Simulation summary

r²SCAN+rVV10 predicts that β-V2O5 [P21/m] has an axial strain εa (%) at a volume strain of 1% of 0.14, a Δb/b (%) per 1% ΔV/V of 0.00 and a Δc/c (%) per 1% ΔV/V of 0.86.
r²SCAN predicts that ZnPd3Ni [C2/m, #12] has a calculated band-gap energy of 0.00 eV.
r²SCAN predicts that InPt4Y [F-43m, #216] has a mean Y Bader volume of 14.2 Å3, a mean Pt Bader volume of 19.3 Å3 and a mean In Bader volume of 18.0 Å3.
r²SCAN+U predicts that CsCrP2O8 [C2/m, #12] has a net magnetization of 0.08 Bohr magnetons per atom.
r²SCAN+rVV10 predicts that the (0001) surface of SrAg2Te2 [P-3m1] (ending in Ag over Te) has a surface energy of 0.40 J/m2.
r²SCAN+rVV10 predicts that a two-dimensional crystal of NbS2H (remark: doubtful: it includes the strain energy of another functional's geometry) has a ΔEf of -0.94 eV atom⁻¹.
M06-SX gives HgCd2Mg3Te6 [Cm, #8] (uniaxial strain ∥ [100]: -1.5%) a calculated band-gap energy of 1.95 eV.
r²SCAN predicts that InPt6Pa [P4/mmm, #123] has a small-sphere absorption in water over the 400–700 nm range of 8.6 μm²/μm³ and a small-sphere absorption in water over the 700–1350 nm range of 2.4 μm²/μm³.
r²SCAN with spin–orbit coupling predicts that conduction electrons in SrZrAs2O8 [C2/m, #12] has a S at carrier concentration 1e+18 cm⁻³ and T = 600 K of -631 uV/K, a S at carrier concentration 1e+19 cm⁻³ and T = 600 K of -432 uV/K, a S at carrier concentration 1e+20 cm⁻³ and T = 600 K of -236 uV/K and a S at carrier concentration 1e+21 cm⁻³ and T = 600 K of -62 uV/K.
PET-OMat-S (machine-learned potential) predicts that AcRbSeTe [R3m, #160] has a lowest zone-center optical phonon frequency (negative if imaginary) of 54.29 cm^-1.
r²SCAN+rVV10 shifted to the HSE06 gap predicts that C10H22Br2N4O2 [P-1, #2] has a photon energy hν at the 1 per micron onset of direct absorption of 5.78 eV, a calculated E_onset − Eg of 0.08 eV, a photon energy hν at the 10 per micron onset of direct absorption of 6.03 eV, an α_dir(589 nm) of 0.00 per μm and a photovoltaic efficiency limit of a 0.5 μm film from direct optical transitions of 0.0 %.
r²SCAN predicts that Ta2InC [P63/mmc] has a N(EF) with SOC of 0.43 per eV per atom.